{"formula": "AlMoF6 (aluminum molybdenum fluoride)", "sg": "Fm-3m", "xc": "hybrid DFT (HSE06)", "calculated lowest direct bandgap [eV]": 4.60}
{"formula": "Cs2ScAlC4O12", "sg": "P-1", "xc": "evGW0@r²SCAN", "calculated minimum vertical band gap [eV]": 7.512}